- Ba2InGa7 (P-4m2): r²SCAN states at the Fermi level per eV per atom of its element (Ba 5d) 0.17, states at the Fermi level per eV per atom of its element (In 5s) 0.057, states at the Fermi level per eV per atom of its element (In 5p) 0.17, states at the Fermi level per eV per atom of its element (Ga 4s) 0.035, states at the Fermi level per eV per atom of its element (Ga 4p) 0.20
- tetragonal In4AgF12 (No. 139): r²SCAN states at the Fermi level per eV per atom of its element (Ag 4d) 0.001, states at the Fermi level per eV per atom of its element (In 5s) 0.16, states at the Fermi level per eV per atom of its element (In 5p) 0.040, states at the Fermi level per eV per atom of its element (F 2p) 0.015
- orthorhombic InPt4Ni3 (No. 51): r²SCAN states at the Fermi level per eV per atom of its element (Ni 3d) 0.97, states at the Fermi level per eV per atom of its element (Pt 5d) 0.38, states at the Fermi level per eV per atom of its element (In 5s) 0.067, states at the Fermi level per eV per atom of its element (In 5p) 0.20
- monoclinic MoTaTi3 (No. 12): r²SCAN states at the Fermi level per eV per atom of its element (Ti 3d) 1.14, states at the Fermi level per eV per atom of its element (Ta 5d) 0.83, states at the Fermi level per eV per atom of its element (Mo 4d) 0.62
- orthorhombic TlAu3Cs2 (No. 51): r²SCAN states at the Fermi level per eV per atom of its element (Au 5d) 0.010, states at the Fermi level per eV per atom of its element (Tl 6s) 0.027, states at the Fermi level per eV per atom of its element (Tl 6p) 0.16
- tetragonal CuIr3Hf4 (No. 139): r²SCAN states at the Fermi level per eV per atom of its element (Hf 5d) 0.52, states at the Fermi level per eV per atom of its element (Ir 5d) 0.47, states at the Fermi level per eV per atom of its element (Cu 3d) 0.043
- tetragonal Ni5SiP (No. 123): r²SCAN states at the Fermi level per eV per atom of its element (Ni 3d) 0.62, states at the Fermi level per eV per atom of its element (Si 3p) 0.45, states at the Fermi level per eV per atom of its element (P 3p) 0.31
- cubic GaMg3 (No. 221): r²SCAN states at the Fermi level per eV per atom of its element (Ga 4s) 0.052, states at the Fermi level per eV per atom of its element (Ga 4p) 0.67
- Ba3Mg2Bi2Sb2 (C2/m): r2SCAN+rVV10 states at the Fermi level per eV per atom of its element (Ba 5d) 0.086, states at the Fermi level per eV per atom of its element (Bi 6s) 0.001, states at the Fermi level per eV per atom of its element (Bi 6p) 0.056, states at the Fermi level per eV per atom of its element (Sb 5s) 0.013, states at the Fermi level per eV per atom of its element (Sb 5p) 0.20
- tetragonal WMnCu6Se8 (No. 115): r²SCAN states at the Fermi level per eV per atom of its element (Cu 3d) 0.12, states at the Fermi level per eV per atom of its element (Mn 3d) 0.55, states at the Fermi level per eV per atom of its element (W 5d) 0.11, states at the Fermi level per eV per atom of its element (Se 4p) 0.25
- tetragonal FeCrNb2 (No. 123): r²SCAN states at the Fermi level per eV per atom of its element (Nb 4d) 0.48, states at the Fermi level per eV per atom of its element (Cr 3d) 0.52, states at the Fermi level per eV per atom of its element (Fe 3d) 0.64
- orthorhombic Ga3RhLa4 (No. 25): r²SCAN states at the Fermi level per eV per atom of its element (La 5d) 0.94, states at the Fermi level per eV per atom of its element (La 4f) 0.099, states at the Fermi level per eV per atom of its element (Rh 4d) 0.31, states at the Fermi level per eV per atom of its element (Ga 4s) 0.022, states at the Fermi level per eV per atom of its element (Ga 4p) 0.57
- cubic RuNiMgSi (No. 216): r²SCAN states at the Fermi level per eV per atom of its element (Ni 3d) 0.54, states at the Fermi level per eV per atom of its element (Ru 4d) 0.68, states at the Fermi level per eV per atom of its element (Si 3p) 0.24
- monoclinic Fe2Y3Ge4 (No. 12): r²SCAN states at the Fermi level per eV per atom of its element (Y 4d) 0.48, states at the Fermi level per eV per atom of its element (Fe 3d) 0.81, states at the Fermi level per eV per atom of its element (Ge 4s) 0.021, states at the Fermi level per eV per atom of its element (Ge 4p) 0.16
- orthorhombic NiTa2Si (No. 38): r²SCAN states at the Fermi level per eV per atom of its element (Ta 5d) 0.85, states at the Fermi level per eV per atom of its element (Ni 3d) 0.65, states at the Fermi level per eV per atom of its element (Si 3p) 0.15
- monoclinic Pt8CoFe2 (No. 12): r²SCAN states at the Fermi level per eV per atom of its element (Fe 3d) 0.70, states at the Fermi level per eV per atom of its element (Co 3d) 0.84, states at the Fermi level per eV per atom of its element (Pt 5d) 0.59
- Pt2RhIn (I-4m2): r²SCAN states at the Fermi level per eV per atom of its element (Pt 5d) 0.96, states at the Fermi level per eV per atom of its element (Rh 4d) 1.67, states at the Fermi level per eV per atom of its element (In 5s) 0.052, states at the Fermi level per eV per atom of its element (In 5p) 0.20
- orthorhombic SnAu2Sr (No. 62): r²SCAN states at the Fermi level per eV per atom of its element (Sr 4d) 0.32, states at the Fermi level per eV per atom of its element (Au 5d) 0.060, states at the Fermi level per eV per atom of its element (Sn 5s) 0.052, states at the Fermi level per eV per atom of its element (Sn 5p) 0.47
- tetragonal PtCo2Fe (No. 139): r²SCAN states at the Fermi level per eV per atom of its element (Fe 3d) 0.42, states at the Fermi level per eV per atom of its element (Co 3d) 0.86, states at the Fermi level per eV per atom of its element (Pt 5d) 0.32
- Ca2Pt4Zn3Al (P-4m2): r²SCAN states at the Fermi level per eV per atom of its element (Ca 3d) 0.25, states at the Fermi level per eV per atom of its element (Pt 5d) 0.16, states at the Fermi level per eV per atom of its element (Zn 3d) 0.009, states at the Fermi level per eV per atom of its element (Al 3p) 0.54
- Ag4BiF10 (I4/m): r²SCAN states at the Fermi level per eV per atom of its element (Ag 4d) 0.54, states at the Fermi level per eV per atom of its element (Bi 6s) 0.015, states at the Fermi level per eV per atom of its element (Bi 6p) 0.011, states at the Fermi level per eV per atom of its element (F 2p) 0.11
- monoclinic Pt2LaGeSb (No. 11): r²SCAN states at the Fermi level per eV per atom of its element (La 5d) 0.45, states at the Fermi level per eV per atom of its element (La 4f) 0.10, states at the Fermi level per eV per atom of its element (Pt 5d) 0.25, states at the Fermi level per eV per atom of its element (Ge 4s) 0.082, states at the Fermi level per eV per atom of its element (Ge 4p) 0.22, states at the Fermi level per eV per atom of its element (Sb 5s) 0.029
- La3NiGe2 (Pnma): r²SCAN states at the Fermi level per eV per atom of its element (La 5d) 0.42, states at the Fermi level per eV per atom of its element (La 4f) 0.041, states at the Fermi level per eV per atom of its element (Ni 3d) 0.20, states at the Fermi level per eV per atom of its element (Ge 4s) 0.008, states at the Fermi level per eV per atom of its element (Ge 4p) 0.19
- monoclinic OsTlOBr4 (No. 12): r2SCAN+rVV10 states at the Fermi level per eV per atom of its element (Tl 6s) 0.25, states at the Fermi level per eV per atom of its element (Tl 6p) 0.023, states at the Fermi level per eV per atom of its element (Os 5d) 0.89, states at the Fermi level per eV per atom of its element (O 2p) 0.18, states at the Fermi level per eV per atom of its element (Br 4p) 0.28